DFT results

At the r²SCAN + spin-orbit coupling level, TlSrIO6 (space group P312) shows an energy separation of the spin-split valence bands of 24 meV and a spin splitting of the conduction band of 0.00 meV.
According to r²SCAN + spin-orbit coupling, YSbO4 (space group P-1) has an energy separation of the spin-split valence bands of 0.00 meV, a valence-band linear Rashba/Dresselhaus spin-splitting coefficient of 0.00 eV Å, a spin splitting of the conduction band of 0.00 meV and a spin-splitting coefficient α_CB of 0.00 eV Å.
At the r²SCAN + spin-orbit coupling level, Sr2Cd(BO3)2 (space group C2/m) shows an energy separation of the spin-split valence bands of 0.00 meV, a valence-band linear Rashba/Dresselhaus spin-splitting coefficient of 0.00 eV Å, a spin splitting of the conduction band of 0.00 meV and a spin-splitting coefficient α_CB of 0.00 eV Å.
At the r²SCAN + spin-orbit coupling level, NaLiHfBr6 (space group P-31c) shows an energy separation of the spin-split valence bands of 0.00 meV, a valence-band linear Rashba/Dresselhaus spin-splitting coefficient of 0.00 eV Å, a spin splitting of the conduction band of 0.00 meV and a spin-splitting coefficient α_CB of 0.00 eV Å.
According to r²SCAN + spin-orbit coupling, Sr2Ga2SiO7 (space group P21) has an energy separation of the spin-split valence bands of 5 meV and a spin splitting of the conduction band of 0.00 meV.
According to r²SCAN + spin-orbit coupling, Sr5As4 (space group Cmce) has an energy separation of the spin-split valence bands of 0.00 meV, a valence-band linear Rashba/Dresselhaus spin-splitting coefficient of 0.00 eV Å, a spin splitting of the conduction band of 0.00 meV and a spin-splitting coefficient α_CB of 0.00 eV Å.
According to r²SCAN + spin-orbit coupling, TlCuZrSeS2 (space group Cmcm) has an energy separation of the spin-split valence bands of 0.00 meV, a valence-band linear Rashba/Dresselhaus spin-splitting coefficient of 0.00 eV Å, a spin splitting of the conduction band of 0.00 meV and a spin-splitting coefficient α_CB of 0.00 eV Å.
At the r²SCAN + spin-orbit coupling level, KAuO (space group I4/mmm) shows an energy separation of the spin-split valence bands of 0.00 meV, a valence-band linear Rashba/Dresselhaus spin-splitting coefficient of 0.00 eV Å, a spin splitting of the conduction band of 0.00 meV and a spin-splitting coefficient α_CB of 0.00 eV Å.
According to r²SCAN + spin-orbit coupling, BaSrGeO4 (space group P212121) has an energy separation of the spin-split valence bands of 4 meV and a spin splitting of the conduction band of 0.00 meV.
According to r²SCAN + spin-orbit coupling, Rb4CaCd3Br12 (space group Im-3m) has an energy separation of the spin-split valence bands of 0.00 meV, a valence-band linear Rashba/Dresselhaus spin-splitting coefficient of 0.00 eV Å, a spin splitting of the conduction band of 0.00 meV and a spin-splitting coefficient α_CB of 0.00 eV Å.
According to r²SCAN + spin-orbit coupling, Fr2PtPo2 (space group Immm) has an energy separation of the spin-split valence bands of 0.00 meV, a valence-band linear Rashba/Dresselhaus spin-splitting coefficient of 0.00 eV Å, a spin splitting of the conduction band of 0.00 meV and a spin-splitting coefficient α_CB of 0.00 eV Å.
According to r²SCAN + spin-orbit coupling, C9H9NO4 (space group P-1) has an energy separation of the spin-split valence bands of 0.00 meV, a valence-band linear Rashba/Dresselhaus spin-splitting coefficient of 0.00 eV Å, a spin splitting of the conduction band of 0.00 meV and a spin-splitting coefficient α_CB of 0.00 eV Å.
At the r²SCAN + spin-orbit coupling level, MgCd3O4 (space group Pmmm) shows an energy separation of the spin-split valence bands of 0.00 meV, a valence-band linear Rashba/Dresselhaus spin-splitting coefficient of 0.00 eV Å, a spin splitting of the conduction band of 0.00 meV and a spin-splitting coefficient α_CB of 0.00 eV Å.
According to r²SCAN + spin-orbit coupling, C10H10N2O4 (space group P-1) has an energy separation of the spin-split valence bands of 0.00 meV, a valence-band linear Rashba/Dresselhaus spin-splitting coefficient of 0.00 eV Å, a spin splitting of the conduction band of 0.00 meV and a spin-splitting coefficient α_CB of 0.00 eV Å.
At the r²SCAN + spin-orbit coupling level, LaCuSe2 (space group P21/c) shows an energy separation of the spin-split valence bands of 0.00 meV, a valence-band linear Rashba/Dresselhaus spin-splitting coefficient of 0.00 eV Å, a spin splitting of the conduction band of 0.00 meV and a spin-splitting coefficient α_CB of 0.00 eV Å.
At the r²SCAN + spin-orbit coupling level, Ag2W2O7 (space group C2/m) shows an energy separation of the spin-split valence bands of 0.00 meV, a valence-band linear Rashba/Dresselhaus spin-splitting coefficient of 0.00 eV Å, a spin splitting of the conduction band of 0.00 meV and a spin-splitting coefficient α_CB of 0.00 eV Å.
At the r²SCAN + spin-orbit coupling level, C10H13N5OS (space group C2) shows an energy separation of the spin-split valence bands of 0.00 meV and a spin splitting of the conduction band of 0.00 meV.
According to r²SCAN + spin-orbit coupling, ZnScF5 (space group C2/c) has an energy separation of the spin-split valence bands of 0.00 meV, a valence-band linear Rashba/Dresselhaus spin-splitting coefficient of 0.00 eV Å, a spin splitting of the conduction band of 0.00 meV and a spin-splitting coefficient α_CB of 0.00 eV Å.
At the r²SCAN + spin-orbit coupling level, RbKTlCl3 (space group P21/m) shows an energy separation of the spin-split valence bands of 0.00 meV, a valence-band linear Rashba/Dresselhaus spin-splitting coefficient of 0.00 eV Å, a spin splitting of the conduction band of 0.00 meV and a spin-splitting coefficient α_CB of 0.00 eV Å.
According to r²SCAN + spin-orbit coupling, Na3IrF6 (space group P21/c) has an energy separation of the spin-split valence bands of 0.00 meV, a valence-band linear Rashba/Dresselhaus spin-splitting coefficient of 0.00 eV Å, a spin splitting of the conduction band of 0.00 meV and a spin-splitting coefficient α_CB of 0.00 eV Å.
At the r²SCAN + spin-orbit coupling level, Zr2TeS3 (space group C2/m) shows an energy separation of the spin-split valence bands of 0.00 meV, a valence-band linear Rashba/Dresselhaus spin-splitting coefficient of 0.00 eV Å, a spin splitting of the conduction band of 0.00 meV and a spin-splitting coefficient α_CB of 0.00 eV Å.
According to r²SCAN + spin-orbit coupling, TlCaPO4 (space group P21/m) has an energy separation of the spin-split valence bands of 0.00 meV, a valence-band linear Rashba/Dresselhaus spin-splitting coefficient of 0.00 eV Å, a spin splitting of the conduction band of 0.00 meV and a spin-splitting coefficient α_CB of 0.00 eV Å.
According to r²SCAN + spin-orbit coupling, YAgCr2O8 (space group I-4) has an energy separation of the spin-split valence bands of 100 meV and a spin splitting of the conduction band of 0.00 meV.
According to r²SCAN + spin-orbit coupling, RbAgSn2Br6 (space group R3) has an energy separation of the spin-split valence bands of 0.00 meV, a valence-band linear Rashba/Dresselhaus spin-splitting coefficient of 0.17 eV Å and a spin splitting of the conduction band of 270 meV.
According to r²SCAN + spin-orbit coupling, CsNa3TiO4 (space group P-1) has an energy separation of the spin-split valence bands of 0.00 meV, a valence-band linear Rashba/Dresselhaus spin-splitting coefficient of 0.00 eV Å, a spin splitting of the conduction band of 0.00 meV and a spin-splitting coefficient α_CB of 0.00 eV Å.
According to r²SCAN + spin-orbit coupling, YBi(AsO4)2 (space group I-4m2) has an energy separation of the spin-split valence bands of 0.00 meV and a spin splitting of the conduction band of 560 meV.
According to r²SCAN + spin-orbit coupling, CuInZrS3 (space group P21/m) has an energy separation of the spin-split valence bands of 0.00 meV, a valence-band linear Rashba/Dresselhaus spin-splitting coefficient of 0.00 eV Å, a spin splitting of the conduction band of 0.00 meV and a spin-splitting coefficient α_CB of 0.00 eV Å.
According to r²SCAN + spin-orbit coupling, HPO3 (space group P21/c) has an energy separation of the spin-split valence bands of 0.00 meV, a valence-band linear Rashba/Dresselhaus spin-splitting coefficient of 0.00 eV Å, a spin splitting of the conduction band of 0.00 meV and a spin-splitting coefficient α_CB of 0.00 eV Å.
At the r²SCAN + spin-orbit coupling level, Ra2ZrTiO6 (space group Fm-3m) shows an energy separation of the spin-split valence bands of 0.00 meV, a valence-band linear Rashba/Dresselhaus spin-splitting coefficient of 0.00 eV Å, a conduction-band split-off energy of 0.024 eV, a spin splitting of the conduction band of 0.00 meV and a spin-splitting coefficient α_CB of 0.00 eV Å.
According to r²SCAN + spin-orbit coupling, Tl2HgZrCl6 (space group R3) has an energy separation of the spin-split valence bands of 11 meV, a spin splitting of the conduction band of 22 meV and a spin-splitting coefficient α_CB of 0.19 eV Å.
At the r²SCAN + spin-orbit coupling level, C20H26Cl4F2N8P4 (space group P-1) shows an energy separation of the spin-split valence bands of 0.00 meV, a valence-band linear Rashba/Dresselhaus spin-splitting coefficient of 0.00 eV Å, a spin splitting of the conduction band of 0.00 meV and a spin-splitting coefficient α_CB of 0.00 eV Å.
At the r²SCAN + spin-orbit coupling level, Na2BaThTe4 (space group P2/m) shows an energy separation of the spin-split valence bands of 0.00 meV, a valence-band linear Rashba/Dresselhaus spin-splitting coefficient of 0.00 eV Å, a spin splitting of the conduction band of 0.00 meV and a spin-splitting coefficient α_CB of 0.00 eV Å.